* trigonal Cs6TeSe5 (P31m, trigonal): DFT (PBEsol) (remark: doubtful) m_e* 0.30 m0
* rhombohedral TlBe2(BO3)F2(0001) (R32, rhombohedral), outermost layer a half layer of Tl, subsurface F, from the bulk band edges: DFT (r2SCAN) surface ionization potential (IP) 6.17 eV
* Mg2GaBiO6 (R3): DFT (r2SCAN) (remark: without LO-TO splitting) top zone-centre optical mode 639 1/cm
* orthorhombic NaBeN (Cmce, orthorhombic): DFT (r2SCAN) avg. Bader vol. (Na) 8.6 Å^3, avg. Bader vol. (Be) 1.8 Å^3, avg. Bader vol. (N) 22.0 Å^3
* trigonal Fe2ScF9(01-11) (P-3m1, trigonal), outermost layer a half layer of F, subsurface Fe2ScF6: r²SCAN+U surface energy σ 0.70 J/m2
* SiGe(110)/AlInN2(100) [wurtzite (11-20)] junction: r²SCAN+rVV10 with HSE06 band edges barrier height for holes going from SiGe to AlInN2 1.67 eV, barrier height for electrons going from AlInN2 to SiGe 0.16 eV
* rhombohedral SnGeTeSe (R3m, rhombohedral): DFT (r2SCAN) density 5.49 g cm⁻³, cohesive energy E_c 3.23 eV/atom
* monoclinic HfO2(10-1)/tetragonal BaTiO3(110) junction: r²SCAN+rVV10 with HSE06 band edges barrier height for holes going from HfO2 to BaTiO3 -0.24 eV, barrier height for electrons going from BaTiO3 to HfO2 2.14 eV
* LaCoIn4 (Pmma): DFT (r2SCAN) nearest-neighbour Co–In distance 2.55 Å, nearest-neighbour La–Co distance 3.06 Å
* rhombohedral Li3Sc3TiSe8 (R-3m, rhombohedral): DFT (r2SCAN) m*_DOS (electrons) 2.7 m0, effective density of states for electrons at room temperature 1.1e+20 cm⁻³, energy separation between the two lowest conduction bands 0.00 eV, effective mass of holes 0.48 m0, m_dh* 1.3 m0, hole effective density of states (Nv) at room temperature 3.5e+19 cm⁻³
* rhombohedral NaVSe2 (R-3m, rhombohedral): DFT (r2SCAN) total magnetic moment per atom 0.50 μB per atom
* IrS2 (Pnma), at 600 K: DFT (r2SCAN) lattice contribution to the thermal conductivity 11 W/mK, lattice contribution to thermal conductivity in the isotopically pure limit 11 W/mK, polycrystalline lattice thermal conductivity (100 nm grain size) 7.1 W/mK, lattice thermal diffusivity 4.8 mm²/s, heat capacity at constant volume (C_v) 2.36 MJ/(m³ K), heat-capacity-weighted anharmonic linewidth-to-frequency ratio in percent 0.82
* PbBeF4 (Pnma): r²SCAN+rVV10 shifted to the HSE06 gap threshold energy for direct absorption of 1 per micrometer 6.84 eV, calculated absorption onset energy minus bandgap 0.12 eV, threshold energy for direct absorption of 10 per micrometer 7.07 eV, direct contribution to the absorption coefficient at 589 nm 0.00 per μm, ideal PCE at 0.5 μm absorber thickness (direct transitions only) 0.0 %
* monoclinic Tl3In3CrCl8 (C2/m, monoclinic): r²SCAN+U+rVV10 V/N 32.6 Å3/atom
* cubic ordered Ga0.75Al0.25Sb(1 0 0) (P-43m, cubic): r²SCAN+rVV10 surface energy σ 0.86 J/m2
* WN2 (Fd-3m): DFT (r2SCAN) m*_DOS (electrons) 0.37 m0, effective density of states for electrons at room temperature 5.6e+18 cm⁻³, energy separation between the two lowest conduction bands 0.00 eV, effective mass of holes 0.43 m0, m_dh* 4.1 m0, hole effective density of states (Nv) at room temperature 2.1e+20 cm⁻³
* hexagonal Sc3Au2Hg3 (P-62m, hexagonal): DFT (r2SCAN) resistivity–mean free path product along the worst axis 17.8 ×10⁻¹⁶ Ω m²
* monoclinic RbAlTi3O8(0 1 0) (Cm, monoclinic): DFT (r2SCAN) surface energy σ 1.48 J/m2
* tetragonal AgCuTh2N2Te2 (P-4m2, tetragonal): DFT (r2SCAN) density 8.95 g cm⁻³, cohesive energy E_c 5.40 eV/atom
* hexagonal Bi2Cu2Al2S3Cl8 (P63/m, hexagonal): r²SCAN+rVV10 m_e* 0.59 m0
* Zr2ZnGa2 (P4/mbm), (111) surface: DFT (r2SCAN) WF 4.15 eV
* orthorhombic BaAgAuTe2 (Cmme, orthorhombic): r²SCAN+rVV10 calculated band gap 0.76 eV
* trigonal CsMnInCl6 (P312, trigonal): r²SCAN+U+rVV10 shifted to the HSE06 gap static index of refraction (electronic only) 1.67, high-frequency dielectric constant ε_∞ 2.80, RI at 589 nm 1.70, birefringence in the long-wavelength limit 0.006, Δn at 589 nm 0.008, Abbe number 39
* orthorhombic Hf2B3 (Cmcm, orthorhombic): r²SCAN+rVV10 shear modulus G 217 GPa, Young's modulus 497 GPa